First-principles data

crystal & space group & functional & result \\
\hline
scandium gallium antimonide ScGaSb$_{2}$ & R3m, No. 160 & r2SCAN+rVV10 & conventional cell volume (hexagonal axes) 331.3 Å³; number of formula units Z 3 \\
PtIr2CuAl4 & P4mm & r2SCAN+D3(BJ) & unit cell volume (Z = 1) 106.6 Å³ \\
KNaLi2S2 & P4mm & PBEsol & conventional cell volume 116.0 Å³; number of atoms in the cell 6; volume per atom 19.33 Å³ \\
beta-MoB & Cmcm, No. 63 & HISS & unit-cell volume (Z = 4) 80.33 Å³ \\
LiSiON & Pca2$_{1}$, No. 29 & r²SCAN & cell volume (Z = 4) 156.3 Å³ \\
tungsten oxide WO$_{2}$ & P6$_{3}$/mmc, No. 194 & r2SCAN+rVV10 & cell volume (Z = 2) 67.91 Å³ \\
anatase-type ZrO$_{2}$ & - & PBE & cell volume 174.9 Å³; number of formula units Z 4 \\
Ga4SiO8 & C2/m & r²SCAN & volume of the unit cell 271.7 Å³; number of formula units Z 2 \\
Cd$_{2}$Zn$_{3}$S$_{3}$Se$_{2}$ & R3m, No. 160 & SevenNet-0 (machine-learned potential) & unit cell volume (hexagonal axes) 718.3 Å³; number of atoms in the cell 30; volume per atom 23.94 Å³ \\
CoPtIn & Cmcm & r²SCAN & unit-cell volume (12 atoms) 200.2 Å³; volume per atom 16.68 Å³ \\
Pt5Rh3 & I4/mmm & PBEsol & unit cell volume (16 atoms) 231.3 Å³ \\
potassium strontium tin sulfide K$_{2}$SrSnS$_{4}$ & I$\bar{4}$2m, No. 121 & PBEsol+D3 & unit-cell volume 405.7 Å³; number of formula units Z 2 \\